Formula, Symmetry, Functional, Result
Pb2SnSiAs4, I-4, r2SCAN meta-GGA, unit cell volume 443.5 Å³; number of formula units Z 2
Be₃ZnSe₄ (beryllium zinc selenide), P3m1, DFT (PBEsol), unit cell volume 146.2 Å³; number of atoms in the cell 8
Sn2ZrPbO6, P4mm, MACE-MPA-0+D3(BJ) (machine-learned potential), unit cell volume (Z = 1) 144.1 Å³; volume per atom 14.41 Å³
ordered W₃Ge₀.₅Si₀.₅, Pm3̄, rev-vdW-DF2, unit cell volume 120.6 Å³; number of atoms in the cell 8
Sb₈Te₃Se₃, C2/m, DFT-LDA, unit cell volume 807.8 Å³; number of formula units Z 2
Pt2MnSi, Cmcm, r2SCAN meta-GGA, unit cell volume (Z = 4) 238.6 Å³
Mg₂MnWO₆ (magnesium manganese tungsten oxide), P2₁/c, PET-OMat-S (machine-learned potential), unit cell volume 223.5 Å³; number of atoms in the cell 20; volume per atom 11.18 Å³
GeSn₃O₈, C2/m, PET-MAD-S 1.6+D3(BJ) (machine-learned potential), unit cell volume 270.6 Å³; number of formula units Z 2
intermetallic ScRuZn₂, Fm3̄m, revPBE, unit cell volume 252.1 Å³; number of atoms in the cell 16
intermetallic Nb₂MnCo₃, P6₃/mmc, r2SCAN meta-GGA, unit cell volume 158.4 Å³; number of atoms in the cell 12
CsAgCdSe2, I-4m2, BLYP, unit cell volume (Z = 2) 330.0 Å³
AlBN₂, P4̄m2, PET-MAD-S 1.6 (machine-learned potential), unit cell volume 32.14 Å³; number of atoms in the cell 4
Be₂CrF₆ (beryllium chromium fluoride), P1̄, r²SCAN+U, unit cell volume 238.7 Å³; number of atoms in the cell 18; volume per atom 13.26 Å³
intermetallic CuAg₆Sn₂, P6̄2m, r2SCAN meta-GGA, unit cell volume 166.5 Å³; number of atoms in the cell 9
GeSi₃, P4̄m2, r2SCAN meta-GGA, unit cell volume 82.77 Å³; number of formula units Z 1; volume per atom 20.69 Å³
RaCa₂As₂ (radium calcium arsenide), P3̄m1, r2SCAN meta-GGA, unit cell volume 171.3 Å³; number of formula units Z 1
Zn₂InN (zinc indium nitride), P6₃/mmc, DFT-LDA, unit cell volume (Z = 2) 116.3 Å³
C₈H₈ClNO, Cc, r²SCAN+rVV10, unit cell volume 760.0 Å³; number of atoms in the cell 76
Ca₂SnTe₃ (calcium tin telluride), C2/m, DFT-LDA, unit cell volume (Z = 2) 367.6 Å³
InGa₄As₃Bi₂, R3m, PET-OMat-S (machine-learned potential), unit cell volume (hexagonal axes) 865.9 Å³; number of atoms in the cell 30; volume per atom 28.86 Å³
Ti₄Pt₄Pb₃Si (titanium platinum lead silicide), Amm2, DFT (PBEsol), unit cell volume 466.4 Å³; number of atoms in the cell 24
As₂O₃, P321, r²SCAN+D4, unit cell volume (Z = 1) 89.30 Å³
tetragonal TiBaO₃, P4mm, r2SCAN meta-GGA, unit cell volume 64.74 Å³; number of formula units Z 1; volume per atom 12.95 Å³
KO₃Cl phase II, R3m, r²SCAN+D3(BJ), "unit cell volume (hexagonal axes, Z = 3) 234.5 Å³; volume per atom 15.64 Å³"